Simulation summary

compound & space group & method & remark & mixing enthalpy with respect to Pnma BiSF and Pnma SbSF [meV per atom] \\
\hline
BiSb3S4F4 & Pm & LDA & doubtful: the cell and its end members may not have kept one structure & 2.084 \\